Calculated properties

Calculations on In3LaAs2 in P-3m1, trigonal with PBEsol yield a unit-cell volume (Z = 1) of 144.1 Å³. Calculations on fluorite-type SrF2 with vdW-DF2 yield a unit cell volume of 206.5 Å³, a number of formula units Z of 4 and a volume per atom of 17.21 Å³. Calculations on NaYAsBr in R3m, rhombohedral with LDA yield a cell volume (hexagonal axes, 12 atoms) of 303.5 Å³ and a volume per atom of 25.29 Å³. With LDA, we obtain for Sn3Ge2SiN8 in R3m, rhombohedral a unit cell volume (hexagonal axes, 42 atoms) of 463.3 Å³. With r2SCAN+rVV10, we obtain for SrSnI4 in C2/m, monoclinic a unit-cell volume (12 atoms) of 516.0 Å³ and a volume per atom of 43.00 Å³. With r2SCAN, we obtain for Ta3NbNi12 in P4/mmm a volume of the unit cell of 192.3 Å³ and a number of formula units Z of 1. With r2SCAN+rVV10, we obtain for Be2Zn3SSe4 in R3m, rhombohedral a volume of the conventional unit cell (hexagonal axes) of 590.0 Å³ and a number of formula units Z of 3. With r2SCAN, we obtain for NaMg2 in Fd-3m, cubic a cell volume (Z = 8) of 665.5 Å³.